MgHg₂Cd₂Te₅ (C2, No. 5) was studied in DFT-r2SCAN, where its cell volume equals 700.6 Å³ and its number of formula units Z equals 2.
FeRh₆Pt (P4/mmm, No. 123) was studied in DFT-r2SCAN, where its volume of the conventional unit cell (8 atoms) equals 110.3 Å³ and its volume per atom equals 13.79 Å³.
Hf₂Mn₂Al₃ (P6/mmm, No. 191) was studied in DFT-HSE06 (remark: not the ground state), where its conventional cell volume equals 124.7 Å³ and its number of formula units Z equals 1.
Within DFT-r2SCAN, Ni₆Al₂BiSb (Pmm2, No. 25) is found to have a unit-cell volume (10 atoms) of 146.4 Å³.
Within DFT-HSE06, ordered CuGaS₀.₅Te₁.₅ (C2, No. 5) is found to have a cell volume V of 403.6 Å³, a number of atoms in the cell of 16 and a volume per atom of 25.23 Å³.
Within r²SCAN+U, MgNi4O8 (R-3m) is found to have a unit cell volume (hexagonal axes, Z = 3) of 404.8 Å³.
Within BEEF-vdW, ZrPtSe₂Te₂ (Pm, No. 6) is found to have a unit cell volume of 163.7 Å³, a number of formula units Z of 1 and a volume per atom of 27.29 Å³.
Within DFT-PBE, cubic SrZrO₃ (Pm3̄m, No. 221) is found to have a unit cell volume of 72.77 Å³, a number of atoms in the cell of 5 and a volume per atom of 14.55 Å³.
LaZn₃Si (I4mm, No. 107) was studied in DFT-PBEsol, where its unit cell volume equals 181.8 Å³ and its number of formula units Z equals 2.
ordered PbS₀.₅Se₀.₅ (R3̄m, No. 166) was studied in DFT (LDA), where its unit cell volume (hexagonal axes, 12 atoms) equals 316.0 Å³.
Within DFT-r2SCAN, CdZnGeSe₄ (I4̄, No. 82) is found to have a conventional cell volume of 359.7 Å³ and a number of formula units Z of 2.
Ta₂Te (P4/nmm, No. 129) was studied in DFT-PBEsol, where its unit-cell volume equals 127.0 Å³ and its number of formula units Z equals 2.
SiMnSe₄ (C2/m, No. 12) was studied in rVV10, where its cell volume V equals 258.6 Å³ and its number of formula units Z equals 2.
Within DFT-r2SCAN, NiPtAg₁₂ (P1̄, No. 2) is found to have a unit cell volume of 232.3 Å³ and a number of atoms in the cell of 14.
Within r²SCAN+SOC, Mg2Ir2Si (P4/mbm) is found to have a unit cell volume (Z = 2) of 162.3 Å³.
Mn5Al6 (Immm) was studied in DFT-r2SCAN (remark: doubtful), where its cell volume V equals 311.8 Å³, its number of formula units Z equals 2 and its volume per atom equals 14.17 Å³.